Task: estimate the r²SCAN result for H4 Pt1 Rb2 (P4₂/mnm, No. 136).
Answer: principal EFG component Vzz at the Rb site 1.81 ×10²¹ V/m², (Vxx − Vyy)/Vzz at the Rb site 0.00, abs(CQ) for Rb 5.83 MHz and highest nuclear quadrupole resonance frequency of rubidium 2.92 MHz

Task: estimate the GGA-PBEsol result for TiAl3-type VPt₃(100) surface (7.7 Å film).
Answer: surface energy σ 2.64 J m-2

Q: What does r2SCAN+rVV10 give for the (001) surface of NaLa2Sb3SeI (C2/m)?
A: The surface energy σ is 0.20 J m-2.

Task: estimate the r²SCAN result for the random-alloy phase of CuB₀.₅Al₀.₅Se₂ (I4̄2d, No. 122).
Answer: volume per atom 19.2 Å³/atom

Q: What does r²SCAN give for Al6 Fe1 Ge2 (P6̄2m, No. 189) (remark: metallic, and in good metals electrons carry most of the heat)?
A: The B/G is 1.72, the longitudinal wave speed cL is 6.24 km/s, the speed of sound (transverse waves) is 3.57 km/s, the average acoustic velocity is 3.96 km/s, the Debye temperature is 470 K and the κph,min is 1.2 W m-1 K-1.

Task: estimate the r²SCAN result for Bi4 Ni4 Zr3 (I4̄2m, No. 121).
Answer: CBM effective mass 0.76 m_e

Q: What does r²SCAN give for CaZnOS (calcium zinc oxysulfide) (Cmc2₁, No. 36)?
A: The avg. on-site spring constant k of Ca is 112 N/m, the avg. on-site spring constant k of Zn is 147 N/m, the avg. on-site spring constant k of O is 177 N/m and the avg. on-site spring constant k of S is 112 N/m.

Q: What does r²SCAN give for Al1 Ge2 Ni7 (I4/mmm, No. 139)?
A: The imaginary part of the dielectric constant due to interband transitions at 0.5 eV is 114, the imaginary part of the dielectric constant due to interband transitions at 0.75 eV is 51, the imaginary part of the dielectric constant due to interband transitions at 1 eV is 58, the imaginary part of the dielectric constant due to interband transitions at 1.25 eV is 45, the imaginary part of the dielectric constant due to interband transitions at 1.5 eV is 28 and the imaginary part of the dielectric constant due to interband transitions at 2 eV is 16.

Task: estimate the HSE06 + SOC result for holes in Sr2AgAuO4 (C2/m).
Answer: peak τ-scaled power factor σS²/τ at 300 K 29 ×10¹⁰ W/(m K² s), peak τ-scaled power factor σS²/τ at 600 K 64 ×10¹⁰ W/(m K² s) and peak τ-scaled power factor σS²/τ at 900 K 87 ×10¹⁰ W/(m K² s)

Q: What does HSE give for Cd(NH₃)₂Cl₂ (diamminecadmium chloride) (C2/m, No. 12)?
A: The calculated Eg^dir is 5.09 eV and the calculated band gap in the presence of spin-orbit coupling is 5.07 eV.

Task: estimate the r²SCAN result for Cu1 La2 Li1 O2 Se2 (P4̄m2, No. 115) (on the lattice of LiLa2CuO2S2).
Answer: lowest Γ-point phonon frequency excluding acoustic modes (imaginary reported as negative) 83.96 1/cm, one-third of the trace of the high-frequency dielectric tensor 6.340 and long-wavelength refractive index n∞ averaged over polarisation directions 2.518

Task: estimate the r²SCAN result for KAsF₆ (potassium hexafluoroarsenate) (R3̄, No. 148).
Answer: incompressibility 21 GPa